| Compound | Symmetry | Theory | Result |
|---|---|---|---|
| Ba4ZnFe4O11 | I-4 | r²SCAN+U | volume of the conventional unit cell 636.8 Å³; number of formula units Z 2 |
| Hg<sub>2</sub>Mg<sub>3</sub>Zn<sub>3</sub>S<sub>4</sub>Se<sub>4</sub> | P1, #1 | PET-OMat-S+D3(BJ) (machine-learned potential) | unit cell volume 378.3 Å³; number of atoms in the cell 16 |
| Pd<sub>4</sub>Te | P-42<sub>1</sub>c, #114 | DFT-PBEsol | cell volume V 166.6 Å³; number of atoms in the cell 10; volume per atom 16.66 Å³ |
| Sb<sub>4</sub>O<sub>4</sub>SeS | Pm, #6 | rVV10 | cell volume V 220.3 Å³; number of formula units Z 1 |
| HfZr<sub>2</sub>Ru<sub>3</sub>Co<sub>3</sub>Al<sub>3</sub> | Imm2, #44 | r²SCAN+rVV10 | unit-cell volume 344.0 Å³; number of atoms in the cell 24 |
| UO<sub>2</sub>(H<sub>2</sub>AsO<sub>4</sub>)<sub>2</sub>·H<sub>2</sub>O | C2/c, #15 | r²SCAN+rVV10 | conventional cell volume 835.2 Å³; number of formula units Z 4 |
| ZnAuF<sub>5</sub> | P-1, #2 | DFT (r2SCAN) | cell volume 97.44 Å³; number of formula units Z 1 |
| Ge5SSe3Te | I4mm | SOGGA | volume of the unit cell 435.0 Å³; number of atoms in the cell 20 |